Calculated properties

r2SCAN with the gap of HSE06, with independent particles gives ScMgRuSb (F-43m, No. 216) an extinction coefficient κ of the film at a wavelength of 365 nm of 2.95 and a film n at 365 nm of 3.96. r2SCAN, with independent particles predicts that ordered Hf0.2Zr0.8C (I4/m, No. 87) has an extinction coefficient κ of the film at a wavelength of 365 nm of 1.79 and a film n at 365 nm of 2.72.